Simulation summary

Crystal	Space group	System	Theory	Energy relative to the unstrained cell [meV/atom]	Uniaxial stress, positive in tension [GPa]
LiZnPO4	I-4	+1% strain along [100], no Poisson relaxation	optB88-vdW+U	0.172	0.962